Computed values

| Compound | Symmetry | Functional | Result |
|---|---|---|---|
| Li₂Nb₃O₃ | No. 8 | r²SCAN | cell volume V (Z = 18) 1607 Å³ |
| KBiTeSe | R3m | PBEsol | cell volume V (hexagonal axes, Z = 3) 393.2 Å³ |
| NbHfCN | No. 160 | TM | cell volume V (hexagonal axes) 136.5 Å³; number of atoms in the cell 12 |
| ordered LaGa₃.₅Al₀.₅ | No. 115 | r²SCAN | cell volume V 204.2 Å³; number of atoms in the cell 10 |
| Al₅N₂P₂As | No. 160 | PBEsol | cell volume V (hexagonal axes, Z = 3) 495.1 Å³ |
| BaSrZn₄AlSn₃ | No. 24 | r²SCAN | cell volume V 955.9 Å³; number of atoms in the cell 40 |
| MgBeZnTe3 | P3m1 | r²SCAN | cell volume V (Z = 1) 169.3 Å³ |
| FePdCu | No. 12 | r²SCAN | cell volume V 155.6 Å³; number of atoms in the cell 12 |
| Ca₂SiS₄ | No. 227 | r²SCAN | cell volume V (56 atoms) 1258 Å³ |
| Ru2ZrGe | Fm-3m | HSE06 | cell volume V (16 atoms) 240.5 Å³ |
| CaPtH₅ | No. 71 | r²SCAN | cell volume V 133.4 Å³; number of atoms in the cell 14 |
| NbPt2 | Fd-3m | PET-OMat-S (machine-learned potential) | cell volume V 404.0 Å³; number of atoms in the cell 24 |
| Zn₅S₃Te₂ | No. 5 | Stillinger-Weber (force field) | cell volume V 467.1 Å³; number of formula units Z 2 |
| NbV₄Rh₅ | No. 123 | BEEF-vdW | cell volume V (Z = 1) 142.4 Å³; volume per atom 14.24 Å³ |
| Sr₂Pd₄Ge₃P | No. 115 | r²SCAN | cell volume V (10 atoms) 195.1 Å³; volume per atom 19.51 Å³ |
| K₂TeCl₄I₂ | No. 139 | r²SCAN | cell volume V 620.3 Å³; number of atoms in the cell 18; volume per atom 34.46 Å³ |